DFT results

compound, symmetry, functional, result
Gd2OSe2, Pnma, r²SCAN, u_rms(Gd) along a at 298 K 0.088 Å; √⟨u_b²⟩ of Gd at 298 K 0.080 Å; root-mean-square displacement of gadolinium along the c axis at 298 K 0.082 Å; u_rms(O) along a at 298 K 0.084 Å; √⟨u_b²⟩ of O at 298 K 0.083 Å; root-mean-square displacement of oxygen along the c axis at 298 K 0.082 Å
stannite Ag₂CdSnS₄, -, r²SCAN+rVV10, root-mean-square displacement of silver along the c axis at 298 K 0.201 Å; rms vibrational amplitude of silver in a direction perpendicular to c at 298 K 0.225 Å; root-mean-square displacement of cadmium along the c axis at 298 K 0.170 Å; rms vibrational amplitude of cadmium in a direction perpendicular to c at 298 K 0.144 Å; root-mean-square displacement of tin along the c axis at 298 K 0.120 Å; rms vibrational amplitude of tin in a direction perpendicular to c at 298 K 0.116 Å
Ba3MgUS6, R-3c, r²SCAN+rVV10, root-mean-square displacement of barium along the c axis at 298 K 0.096 Å; rms vibrational amplitude of barium in a direction perpendicular to c at 298 K 0.094 Å; root-mean-square displacement of magnesium along the c axis at 298 K 0.085 Å; rms vibrational amplitude of magnesium in a direction perpendicular to c at 298 K 0.102 Å; root-mean-square displacement of uranium along the c axis at 298 K 0.071 Å; rms vibrational amplitude of uranium in a direction perpendicular to c at 298 K 0.083 Å
Ga4SnS7, Pc, r²SCAN, u_rms(S) along a at 298 K 0.129 Å; √⟨u_b²⟩ of S at 298 K 0.112 Å; root-mean-square displacement of sulfur along the c axis at 298 K 0.115 Å
SrCO₃ (strontium carbonate), P2₁/m, r²SCAN, u_rms(O) along a at 298 K 0.112 Å; √⟨u_b²⟩ of O at 298 K 0.107 Å; root-mean-square displacement of oxygen along the c axis at 298 K 0.143 Å
BaFeSi₄O₁₀, P2₁2₁2, r²SCAN+U, u_rms(Si) along a at 298 K 0.076 Å; √⟨u_b²⟩ of Si at 298 K 0.075 Å; root-mean-square displacement of silicon along the c axis at 298 K 0.088 Å; u_rms(O) along a at 298 K 0.116 Å; √⟨u_b²⟩ of O at 298 K 0.116 Å; root-mean-square displacement of oxygen along the c axis at 298 K 0.131 Å
Ni₁₉Ge₁₂, C2, r²SCAN, u_rms(Ni) along a at 298 K 0.089 Å; √⟨u_b²⟩ of Ni at 298 K 0.087 Å; root-mean-square displacement of nickel along the c axis at 298 K 0.081 Å; u_rms(Ge) along a at 298 K 0.085 Å; √⟨u_b²⟩ of Ge at 298 K 0.080 Å; root-mean-square displacement of germanium along the c axis at 298 K 0.084 Å
O3-lithium chromium oxide, -, r²SCAN+U, root-mean-square displacement of lithium along the c axis at 298 K 0.101 Å; rms vibrational amplitude of lithium in a direction perpendicular to c at 298 K 0.122 Å; root-mean-square displacement of chromium along the c axis at 298 K 0.060 Å; rms vibrational amplitude of chromium in a direction perpendicular to c at 298 K 0.052 Å; root-mean-square displacement of oxygen along the c axis at 298 K 0.068 Å; rms vibrational amplitude of oxygen in a direction perpendicular to c at 298 K 0.065 Å
Ba(AsF6)F, P-1, r²SCAN, u_rms(Ba) along a at 298 K 0.102 Å; √⟨u_b²⟩ of Ba at 298 K 0.127 Å; root-mean-square displacement of barium along the c axis at 298 K 0.118 Å; u_rms(As) along a at 298 K 0.110 Å; √⟨u_b²⟩ of As at 298 K 0.107 Å; root-mean-square displacement of arsenic along the c axis at 298 K 0.108 Å
BiCr3(BO3)4, R32, r²SCAN+U, root-mean-square displacement of oxygen along the c axis at 298 K 0.089 Å; rms vibrational amplitude of oxygen in a direction perpendicular to c at 298 K 0.074 Å
NaAu(SO₄)₂, P2₁/c, r²SCAN, u_rms(S) along a at 298 K 0.104 Å; √⟨u_b²⟩ of S at 298 K 0.131 Å; root-mean-square displacement of sulfur along the c axis at 298 K 0.127 Å; u_rms(O) along a at 298 K 0.135 Å; √⟨u_b²⟩ of O at 298 K 0.153 Å; root-mean-square displacement of oxygen along the c axis at 298 K 0.153 Å
AgMg2GaTe4, I-42m, r²SCAN+rVV10, root-mean-square displacement of tellurium along the c axis at 298 K 0.130 Å; rms vibrational amplitude of tellurium in a direction perpendicular to c at 298 K 0.127 Å
Sr₂Ti₄O₉F₂, C2/m, r²SCAN, u_rms(Sr) along a at 298 K 0.108 Å; √⟨u_b²⟩ of Sr at 298 K 0.079 Å; root-mean-square displacement of strontium along the c axis at 298 K 0.114 Å; u_rms(Ti) along a at 298 K 0.069 Å; √⟨u_b²⟩ of Ti at 298 K 0.063 Å; root-mean-square displacement of titanium along the c axis at 298 K 0.071 Å
ErNiGa2, Cmcm, r²SCAN, u_rms(Er) along a at 298 K 0.079 Å; √⟨u_b²⟩ of Er at 298 K 0.077 Å; root-mean-square displacement of erbium along the c axis at 298 K 0.078 Å; u_rms(Ni) along a at 298 K 0.073 Å; √⟨u_b²⟩ of Ni at 298 K 0.080 Å; root-mean-square displacement of nickel along the c axis at 298 K 0.084 Å
MgAlO(PO4), P21/c, r²SCAN, u_rms(Mg) along a at 298 K 0.087 Å; √⟨u_b²⟩ of Mg at 298 K 0.075 Å; root-mean-square displacement of magnesium along the c axis at 298 K 0.081 Å; u_rms(Al) along a at 298 K 0.071 Å; √⟨u_b²⟩ of Al at 298 K 0.069 Å; root-mean-square displacement of aluminum along the c axis at 298 K 0.071 Å
Mg₄IrPdSi₂, P6̄m2, r²SCAN, root-mean-square displacement of silicon along the c axis at 298 K 0.100 Å; rms vibrational amplitude of silicon in a direction perpendicular to c at 298 K 0.069 Å
CaAg₂F₆, P1̄, r²SCAN+rVV10, u_rms(F) along a at 298 K 0.112 Å; √⟨u_b²⟩ of F at 298 K 0.115 Å; root-mean-square displacement of fluorine along the c axis at 298 K 0.107 Å
CaMg₅S₆, C2/m, r²SCAN, u_rms(Ca) along a at 298 K 0.084 Å; √⟨u_b²⟩ of Ca at 298 K 0.084 Å; root-mean-square displacement of calcium along the c axis at 298 K 0.084 Å; u_rms(Mg) along a at 298 K 0.098 Å; √⟨u_b²⟩ of Mg at 298 K 0.098 Å; root-mean-square displacement of magnesium along the c axis at 298 K 0.098 Å
Cs₄RuO₄, C2/m, r²SCAN+rVV10, u_rms(Cs) along a at 298 K 0.136 Å; √⟨u_b²⟩ of Cs at 298 K 0.144 Å; root-mean-square displacement of cesium along the c axis at 298 K 0.133 Å; u_rms(Ru) along a at 298 K 0.101 Å; √⟨u_b²⟩ of Ru at 298 K 0.110 Å; root-mean-square displacement of ruthenium along the c axis at 298 K 0.106 Å
Ca₃Bi₂ (calcium bismuthide), P3̄m1, r²SCAN+rVV10, root-mean-square displacement of calcium along the c axis at 298 K 0.165 Å; rms vibrational amplitude of calcium in a direction perpendicular to c at 298 K 0.129 Å; root-mean-square displacement of bismuth along the c axis at 298 K 0.152 Å; rms vibrational amplitude of bismuth in a direction perpendicular to c at 298 K 0.116 Å
Ba₃ZnIrO₆, C2/c, r²SCAN, u_rms(Ir) along a at 298 K 0.062 Å; √⟨u_b²⟩ of Ir at 298 K 0.077 Å; root-mean-square displacement of iridium along the c axis at 298 K 0.065 Å; u_rms(O) along a at 298 K 0.096 Å; √⟨u_b²⟩ of O at 298 K 0.103 Å; root-mean-square displacement of oxygen along the c axis at 298 K 0.104 Å
BaYCuSe₃, Cmcm, r²SCAN+rVV10, u_rms(Ba) along a at 298 K 0.088 Å; √⟨u_b²⟩ of Ba at 298 K 0.103 Å; root-mean-square displacement of barium along the c axis at 298 K 0.133 Å; u_rms(Y) along a at 298 K 0.088 Å; √⟨u_b²⟩ of Y at 298 K 0.099 Å; root-mean-square displacement of yttrium along the c axis at 298 K 0.086 Å
Ag₂CdO₄, I4₁/a, r²SCAN, root-mean-square displacement of silver along the c axis at 298 K 0.065 Å; rms vibrational amplitude of silver in a direction perpendicular to c at 298 K 0.071 Å; root-mean-square displacement of cadmium along the c axis at 298 K 0.096 Å; rms vibrational amplitude of cadmium in a direction perpendicular to c at 298 K 0.083 Å; root-mean-square displacement of oxygen along the c axis at 298 K 0.079 Å; rms vibrational amplitude of oxygen in a direction perpendicular to c at 298 K 0.090 Å
Ta₂MoO₆, P3̄1m, r²SCAN+U, root-mean-square displacement of tantalum along the c axis at 298 K 0.067 Å; rms vibrational amplitude of tantalum in a direction perpendicular to c at 298 K 0.057 Å; root-mean-square displacement of molybdenum along the c axis at 298 K 0.053 Å; rms vibrational amplitude of molybdenum in a direction perpendicular to c at 298 K 0.055 Å; root-mean-square displacement of oxygen along the c axis at 298 K 0.074 Å; rms vibrational amplitude of oxygen in a direction perpendicular to c at 298 K 0.071 Å
SrGa₂(P₂O₇)₂, P1̄, r²SCAN, u_rms(Sr) along a at 298 K 0.143 Å; √⟨u_b²⟩ of Sr at 298 K 0.084 Å; root-mean-square displacement of strontium along the c axis at 298 K 0.111 Å; u_rms(Ga) along a at 298 K 0.066 Å; √⟨u_b²⟩ of Ga at 298 K 0.068 Å; root-mean-square displacement of gallium along the c axis at 298 K 0.069 Å
BaZnV₂O₇ (barium zinc pyrovanadate), P2₁/c, r²SCAN, u_rms(V) along a at 298 K 0.092 Å; √⟨u_b²⟩ of V at 298 K 0.096 Å; root-mean-square displacement of vanadium along the c axis at 298 K 0.101 Å; u_rms(O) along a at 298 K 0.128 Å; √⟨u_b²⟩ of O at 298 K 0.120 Å; root-mean-square displacement of oxygen along the c axis at 298 K 0.130 Å
Sr₃Co₂O₅Cl₂, Imm2, r²SCAN+U, u_rms(Sr) along a at 298 K 0.088 Å; √⟨u_b²⟩ of Sr at 298 K 0.101 Å; root-mean-square displacement of strontium along the c axis at 298 K 0.087 Å; u_rms(Co) along a at 298 K 0.072 Å; √⟨u_b²⟩ of Co at 298 K 0.086 Å; root-mean-square displacement of cobalt along the c axis at 298 K 0.076 Å
CsAlSiO₄, Pna2₁, r²SCAN, u_rms(Si) along a at 298 K 0.083 Å; √⟨u_b²⟩ of Si at 298 K 0.080 Å; root-mean-square displacement of silicon along the c axis at 298 K 0.075 Å; u_rms(O) along a at 298 K 0.118 Å; √⟨u_b²⟩ of O at 298 K 0.129 Å; root-mean-square displacement of oxygen along the c axis at 298 K 0.116 Å
MnP-type iron arsenide, -, r²SCAN, u_rms(Fe) along a at 298 K 0.060 Å; √⟨u_b²⟩ of Fe at 298 K 0.072 Å; root-mean-square displacement of iron along the c axis at 298 K 0.068 Å; u_rms(As) along a at 298 K 0.065 Å; √⟨u_b²⟩ of As at 298 K 0.064 Å; root-mean-square displacement of arsenic along the c axis at 298 K 0.063 Å
Au₂InGaO₆, C2/c, r²SCAN, u_rms(Au) along a at 298 K 0.055 Å; √⟨u_b²⟩ of Au at 298 K 0.060 Å; root-mean-square displacement of gold along the c axis at 298 K 0.069 Å; u_rms(In) along a at 298 K 0.068 Å; √⟨u_b²⟩ of In at 298 K 0.112 Å; root-mean-square displacement of indium along the c axis at 298 K 0.074 Å
AgInZrS4, Imma, r²SCAN, u_rms(Zr) along a at 298 K 0.110 Å; √⟨u_b²⟩ of Zr at 298 K 0.133 Å; root-mean-square displacement of zirconium along the c axis at 298 K 0.127 Å; u_rms(S) along a at 298 K 0.104 Å; √⟨u_b²⟩ of S at 298 K 0.103 Å; root-mean-square displacement of sulfur along the c axis at 298 K 0.109 Å
Ba2Nb5O9, P4/mmm, r²SCAN, root-mean-square displacement of barium along the c axis at 298 K 0.078 Å; rms vibrational amplitude of barium in a direction perpendicular to c at 298 K 0.078 Å; root-mean-square displacement of niobium along the c axis at 298 K 0.053 Å; rms vibrational amplitude of niobium in a direction perpendicular to c at 298 K 0.051 Å; root-mean-square displacement of oxygen along the c axis at 298 K 0.072 Å; rms vibrational amplitude of oxygen in a direction perpendicular to c at 298 K 0.074 Å